Task: estimate the r2SCAN+U+rVV10 result for Rb<sub>3</sub>MnCl<sub>5</sub> in I4/mcm, no. 140.
Answer: c<sub>V</sub>(298 K) 0.442 J/g·K

Q: What does r2SCAN+U give for AgMnF6 in P-1?
A: The c<sub>V</sub>(298 K) is 0.588 J/g·K.

Q: What does r2SCAN+rVV10 give for AgGaGeSe<sub>4</sub> in I-4, no. 82?
A: The c<sub>V</sub>(298 K) is 0.292 J/g·K.

Q: What does DFT-r2SCAN give for PN<sub>2</sub>H in P2<sub>1</sub>2<sub>1</sub>2<sub>1</sub>, no. 19?
A: The c<sub>V</sub>(298 K) is 0.775 J/g·K.

Task: estimate the DFT-r2SCAN result for Zn<sub>2</sub>SiO<sub>4</sub>-III.
Answer: c<sub>V</sub>(298 K) 0.549 J/g·K

Task: estimate the r2SCAN+U result for KLi<sub>3</sub>Fe(C<sub>2</sub>O<sub>4</sub>)<sub>3</sub> in C2/c, no. 15.
Answer: c<sub>V</sub>(298 K) 0.944 J/g·K

Task: estimate the r2SCAN+rVV10 result for CrAsSe<sub>3</sub> in Pnma, no. 62.
Answer: c<sub>V</sub>(298 K) 0.323 J/g·K

Q: What does DFT-r2SCAN give for ScGa(BO3)2 in R-3?
A: The c<sub>V</sub>(298 K) is 0.659 J/g·K.